| crystal | space group | method | result |
|---|---|---|---|
| MgLi₂SiSe₄ | Pmn2₁, #31 | r2SCAN+rVV10 | unit cell volume (Z = 2) 372.3 Å³; volume per atom 23.27 Å³ |
| orthorhombic lead(II) oxide | - | vdW-DF-cx | cell volume V 152.2 Å³; number of formula units Z 4 |
| BaLaGaO4 | Pnma | HSEsol | volume of the conventional unit cell (Z = 4) 422.2 Å³ |
| Ga₈NP₇ | P4̄m2, #115 | DFT (PBEsol) | volume of the unit cell 300.8 Å³; number of formula units Z 1 |